Simulation summary

| formula | symmetry | system | method | work function [eV] |
|---|---|---|---|---|
| Fe₂Hf₃Si₃ | No. 63 | (130)-oriented surface, no spin | DFT-PBEsol | 4.39 |
| Sc₁₄K₄S₂₁ | No. 12 | (001)-oriented surface | DFT-PBEsol | 1.13 |